Calculated properties

According to DFT-r2SCAN, CaCuSi in No. 194 has a 400–700 nm absorption cross section per volume of a sphere in water in the small-particle limit of 36 μm²/μm³ and a 700–1350 nm absorption cross section per volume of a sphere in water in the small-particle limit of 5.2 μm²/μm³. At the DFT-r2SCAN level, Fe2AuAl in I4/mmm shows a 400–700 nm absorption cross section per volume of a sphere in water in the small-particle limit of 20 μm²/μm³ and a 700–1350 nm absorption cross section per volume of a sphere in water in the small-particle limit of 5.5 μm²/μm³. At the DFT-r2SCAN level, Rh3Zn2In2 in No. 12 shows a 400–700 nm absorption cross section per volume of a sphere in water in the small-particle limit of 21 μm²/μm³ and a 700–1350 nm absorption cross section per volume of a sphere in water in the small-particle limit of 6.6 μm²/μm³. At the DFT-r2SCAN level, VMo2 in I4/mmm shows a 400–700 nm absorption cross section per volume of a sphere in water in the small-particle limit of 9.9 μm²/μm³ and a 700–1350 nm absorption cross section per volume of a sphere in water in the small-particle limit of 3.8 μm²/μm³. According to DFT-r2SCAN, Sr3Ga5 in No. 63 has a 400–700 nm absorption cross section per volume of a sphere in water in the small-particle limit of 11 μm²/μm³ and a 700–1350 nm absorption cross section per volume of a sphere in water in the small-particle limit of 4.3 μm²/μm³. At the DFT-r2SCAN level, LaPdIn in Pnma shows a 400–700 nm absorption cross section per volume of a sphere in water in the small-particle limit of 18 μm²/μm³ and a 700–1350 nm absorption cross section per volume of a sphere in water in the small-particle limit of 4.6 μm²/μm³. According to DFT-r2SCAN, Nb4MoSi3 in No. 140 has a 400–700 nm absorption cross section per volume of a sphere in water in the small-particle limit of 12 μm²/μm³ and a 700–1350 nm absorption cross section per volume of a sphere in water in the small-particle limit of 3.7 μm²/μm³. According to DFT-r2SCAN, LuNi4P2 in No. 136 has a 400–700 nm absorption cross section per volume of a sphere in water in the small-particle limit of 21 μm²/μm³ and a 700–1350 nm absorption cross section per volume of a sphere in water in the small-particle limit of 6.3 μm²/μm³. According to DFT-r2SCAN, TbNiIn in P-62m has a 400–700 nm absorption cross section per volume of a sphere in water in the small-particle limit of 15 μm²/μm³ and a 700–1350 nm absorption cross section per volume of a sphere in water in the small-particle limit of 6.2 μm²/μm³. At the DFT-r2SCAN level, MoMnRhGe in No. 216 shows a 400–700 nm absorption cross section per volume of a sphere in water in the small-particle limit of 7.6 μm²/μm³ and a 700–1350 nm absorption cross section per volume of a sphere in water in the small-particle limit of 2.6 μm²/μm³. At the DFT-r2SCAN level, VFePd4 in Pmmm shows a 400–700 nm absorption cross section per volume of a sphere in water in the small-particle limit of 9.9 μm²/μm³ and a 700–1350 nm absorption cross section per volume of a sphere in water in the small-particle limit of 3.4 μm²/μm³. At the DFT-r2SCAN level, Mg2ZrZn3 in No. 123 shows a 400–700 nm absorption cross section per volume of a sphere in water in the small-particle limit of 13 μm²/μm³ and a 700–1350 nm absorption cross section per volume of a sphere in water in the small-particle limit of 3.8 μm²/μm³. According to DFT-r2SCAN, Ca3Ag8 in No. 229 has a 400–700 nm absorption cross section per volume of a sphere in water in the small-particle limit of 41 μm²/μm³ and a 700–1350 nm absorption cross section per volume of a sphere in water in the small-particle limit of 3.1 μm²/μm³. According to DFT-r2SCAN, Y3NiZn3Ge2 in No. 189 has a 400–700 nm absorption cross section per volume of a sphere in water in the small-particle limit of 13 μm²/μm³ and a 700–1350 nm absorption cross section per volume of a sphere in water in the small-particle limit of 4.6 μm²/μm³. At the DFT-r2SCAN level, Tm2Ni12P7 in No. 174 shows a 400–700 nm absorption cross section per volume of a sphere in water in the small-particle limit of 18 μm²/μm³ and a 700–1350 nm absorption cross section per volume of a sphere in water in the small-particle limit of 6.3 μm²/μm³. At the DFT-r2SCAN level, LaMg8Cu4 in I4/mmm shows a 400–700 nm absorption cross section per volume of a sphere in water in the small-particle limit of 19 μm²/μm³ and a 700–1350 nm absorption cross section per volume of a sphere in water in the small-particle limit of 3.9 μm²/μm³. According to r2SCAN+rVV10, Fr2EuAgBr6 in No. 225 has a 400–700 nm absorption cross section per volume of a sphere in water in the small-particle limit of 0.87 μm²/μm³ and a 700–1350 nm absorption cross section per volume of a sphere in water in the small-particle limit of 2.9 μm²/μm³. At the DFT-r2SCAN level, Zr9Ta4Pt in No. 194 shows a 400–700 nm absorption cross section per volume of a sphere in water in the small-particle limit of 14 μm²/μm³ and a 700–1350 nm absorption cross section per volume of a sphere in water in the small-particle limit of 4.0 μm²/μm³. According to DFT-r2SCAN, Sr3In4Sn4 in No. 71 has a 400–700 nm absorption cross section per volume of a sphere in water in the small-particle limit of 13 μm²/μm³ and a 700–1350 nm absorption cross section per volume of a sphere in water in the small-particle limit of 4.5 μm²/μm³. According to DFT-r2SCAN, Ta4WMo in No. 123 has a 400–700 nm absorption cross section per volume of a sphere in water in the small-particle limit of 12 μm²/μm³ and a 700–1350 nm absorption cross section per volume of a sphere in water in the small-particle limit of 5.3 μm²/μm³. At the DFT-r2SCAN level, Nb4NiB in No. 124 shows a 400–700 nm absorption cross section per volume of a sphere in water in the small-particle limit of 12 μm²/μm³ and a 700–1350 nm absorption cross section per volume of a sphere in water in the small-particle limit of 3.4 μm²/μm³. At the DFT-r2SCAN level, Hf3Ni20B6 in No. 225 shows a 400–700 nm absorption cross section per volume of a sphere in water in the small-particle limit of 15 μm²/μm³ and a 700–1350 nm absorption cross section per volume of a sphere in water in the small-particle limit of 4.6 μm²/μm³. According to DFT-r2SCAN, Y2RuAu in Fm-3m has a 400–700 nm absorption cross section per volume of a sphere in water in the small-particle limit of 21 μm²/μm³ and a 700–1350 nm absorption cross section per volume of a sphere in water in the small-particle limit of 6.2 μm²/μm³. According to DFT-r2SCAN, ZrTaCo2 in No. 38 has a 400–700 nm absorption cross section per volume of a sphere in water in the small-particle limit of 10 μm²/μm³ and a 700–1350 nm absorption cross section per volume of a sphere in water in the small-particle limit of 4.0 μm²/μm³.